DFT results

Sr5In6 (P-6m2) by r²SCAN => unscreened intraband plasma energy 2.71 eV, minimum principal-axis bare plasma energy ħω_p,min 2.63 eV, position of the lowest plasmon resonance 10.30 eV, plasmonic FOM (−Re ε/Im ε) at 633 nm 0.31, absorptance averaged over the solar spectrum in the opaque limit 41 %, T_vis of a 10 nm film 30 %
LuAgTe₂ (P3̄m1) by r²SCAN+rVV10 => computed lowest direct energy gap with spin–orbit effects 1.39 eV
Nb₆SnBi (Pm3̄) by r²SCAN => reflectivity (450 nm) 54 %, reflectivity (550 nm) 56 %, reflectivity (633 nm) 57 %, reflectivity (650 nm) 58 %
Cs2TlP7 (Cm), (22-1) surface by r²SCAN+rVV10 (remark: perhaps lowered by a distortion) => surface energy σ 0.30 J/m2